DFT results

tetragonal Cu4SnSb [P4mm]; OFR2; conventional cell volume (Z = 1) 93.82 Å³